Calculated properties

compound  symmetry  system  theory  remark  ΔEf [eV]
ordered Cd0.5Zn0.5Te  #160  neutral vacant Te site (VTe) (site 5 of 8), 48-atom cell, chemical potentials of the pure elements  DFT-r2SCAN  doubtful: it includes the strain energy of another functional's geometry  2.30
Hf3Co4Ge2Si2  Immm  neutral Ge-on-Co antisite, 33-atom cell, from the pure elements  DFT-HSE06  doubtful: it includes the strain energy of another functional's geometry  0.70
NbWGeSi3  #99  neutral N interstitial (N_{i}), 24-atom cell, chemical potentials of the pure elements  DFT-HSE06  doubtful: it includes the strain energy of another functional's geometry  2.92
MoOCl3  #5  neutral vacant O site (VO), 30-atom cell, chemical potentials of the pure elements  DFT-HSE06  doubtful: it includes the strain energy of another functional's geometry  3.08